Computed values

compound; symmetry; functional; net spin moment [μ_B/atom]
aluminum orthophosphate; P21; r2SCAN+rVV10; 0.00
AlCoLa; P21/c; r2SCAN meta-GGA; 0.00
ordered Hf0.4Zr0.6Ge; Pnma; r2SCAN meta-GGA; 0.00
Fe5B6; Cmmm; r2SCAN meta-GGA; 0.83